DFT results

formula & space group & case & functional & remark & result \\
\hline
BaInSi2Ge & Imm2 & on the lattice of BaInGa2Ge & optB88-vdW & - & N(E) within ~0.2 eV of E_F 0.473 states/eV per atom \\
cubic ZnMg3S4 & P-43m, #215 & - & AFQMC on cohesion (with the RPA's size correction) & - & auxiliary-field QMC cohesive energy E_coh 3.78 eV per atom; fraction of the cohesive energy due to electron correlation 29 % \\
monoclinic C6H9BrINO & P2_1/c, #14 & - & r2SCAN+rVV10 & - & absolute value of the nuclear quadrupole coupling constant of nitrogen 1.36 MHz; maximum nitrogen nuclear quadrupole resonance (NQR) frequency 1.27 MHz; principal component of the electric field gradient at the iodine site 113 ×10²¹ V/m²; quadrupole asymmetry parameter for iodine 0.05; absolute value of the nuclear quadrupole coupling constant of iodine 1887 MHz; maximum iodine nuclear quadrupole resonance (NQR) frequency 566 MHz \\
CoRuAsO6 & P-31c & - & r2SCAN+U & - & electron density-of-states effective mass 4.7 m_0; electron effective density of states (Nc) at 300 K 2.5e+20 cm⁻³; energy distance to the next-lowest conduction band with the same spin orientation 0.00 eV; m_h* 3.8 m_0; hole DOS effective mass 5.1 m_0; hole effective density of states (Nv) at 300 K 2.9e+20 cm⁻³ \\
tetragonal GaFeTa4 & P4/mcc, #124 & - & r2SCAN + SOC & - & MAE density -4.66 MJ/m³; magnetocrystalline anisotropy (MCA) -2.9 meV per magnetic atom \\
(110) monoclinic Sn5Te6 surface & C2/m, #12 & slab thickness = 6.2 Å & HSEsol & - & calculated band gap 0.00 eV \\
trigonal Ni2Fe & P-3m1, #164 & - & DFT (PBEsol) & - & N(E) within ~0.2 eV of E_F 0.903 states/eV per atom; ⟨v_F⟩ 3.436 10⁵ m/s; spin polarisation near the Fermi level -51.32 %; largest single-site spin moment (m_max) 2.397 μ_B; MCA energy (positive for easy-axis anisotropy) 0.103 meV per atom; magnetocrystalline anisotropy constant K (K > 0 for an easy axis) 1.556 MJ/m³ \\
tetragonal Al3Cu3NbTa & P4mm, #99 & +3% (001) biaxial strain, out-of-plane dimension fixed & r2SCAN+D3(BJ)-ATM & - & N(E) within ~0.2 eV of E_F 0.506 states/eV per atom; E(ε) − E(0) 26.17 meV per atom; average in-plane stress (σ_xx + σ_yy)/2 (tensile > 0) 8.980 GPa \\
Na (110)/Ga2O3 (010) (β-gallia type) stack & - & - & r2SCAN+rVV10 with HSE06 band edges & - & barrier height Φ_Bn -0.01 eV \\
GdIn3 & Pm-3m & - & DFT (r2SCAN) & - & absolute value of the nuclear quadrupole coupling constant of indium 221 MHz; maximum indium nuclear quadrupole resonance (NQR) frequency 36.9 MHz \\
P42/mnm SnO2(100) on Cmc21 BaMgF4(010) & - & - & r2SCAN+rVV10 & - & W_sep 0.48 J m-2; closest atomic contact across the interface 2.12 Å; interfacial dipole 0.91 eV \\
orthorhombic YSI & Pmmn, #59 & 2D sheet, layer number N = 1 & r2SCAN+D3(BJ) & - & cleavage energy E_cl 0.18 J m-2 \\
amorphous Si43H27N19C11 at 2.279 g/cm³ & - & - & r2SCAN with HSE06's shift & a learned potential made the glass; this method failed a lab check: refractive index & refractive index n at λ = 633 nm 2.569 \\
tetragonal CuLa2LiO2S2 & P-4m2, #115 & biaxially strained by +1.6% in the (100) plane & evGW0@r2SCAN & - & calculated direct band gap 3.679 eV \\
monoclinic Sc4La2As2S & Cm, #8 & biaxially strained by -2.4% in the (001) plane & DFT (r2SCAN) & - & longest center-to-vertex distance in the Sc coordination polyhedron 3.099 Å; ε_zz (z normal to the (001) plane) 2.250 % \\
Hf2ON2 & P1 & interstitial Hf, in the growth that favours it most & r2SCAN with HSE06 band edges & further charges may be stable & E_f(q = -2, E_F = E_VBM) 13.60 eV \\
CsIn4I5 & I4/m & - & DFT (r2SCAN) & - & mass density 4.433 g/cm³; ⟨d_NN⟩ 3.401 Å; lattice parameter along the a axis 11.30 Å; cell parameter along the c axis 7.197 Å; average nearest-neighbor distance at the 6-coordinate Cs site 3.736 Å \\
monoclinic Sc4COS2 & P2/m, #10 & - & DFT (r2SCAN) & - & N(E_F) 0.35 per eV per atom \\
(101) monoclinic LiB3O5 surface & P2_1, #4 & - & DFT (r2SCAN) & - & surface energy γ 0.36 J m-2 \\
(111) orthorhombic LaGe2 surface & Cmmm, #65 & - & DFT (r2SCAN) & - & E_ad (intact H2O, r2SCAN) -0.93 eV \\
hexagonal AuSrP & P6_3/mmc, #194 & - & DFT (r2SCAN) & - & calculated band gap 0.00 eV \\
tetragonal CuPdNi2 & P4/mmm, #123 & - & DFT (r2SCAN) & - & absolute value of the nuclear quadrupole coupling constant of palladium 19.4 MHz; maximum palladium nuclear quadrupole resonance (NQR) frequency 5.83 MHz; principal component of the electric field gradient at the copper site 1.35 ×10²¹ V/m²; quadrupole asymmetry parameter for copper 0.00; absolute value of the nuclear quadrupole coupling constant of copper 7.16 MHz; maximum copper nuclear quadrupole resonance (NQR) frequency 3.58 MHz \\
Ca4MgAl2Si3O14 & P1 & - & DFT (r2SCAN) & signs depend on the cell's orientation & r53 (electronic contribution) 0.13 pm/V; r33 (electronic contribution) 0.09 pm/V; r31 (electronic contribution) 0.13 pm/V; r23 (electronic contribution) -0.04 pm/V; r12 (electronic contribution) 0.04 pm/V; r43 (electronic contribution) -0.08 pm/V \\
monoclinic V5Te4 & C2/m, #12 & 600 K & DFT (r2SCAN) & - & a-axis lattice thermal conductivity 2.0 W/m-K; κ_lat (b axis) 5.3 W/m-K; c-axis phonon thermal conductivity k_ph 2.1 W/m-K \\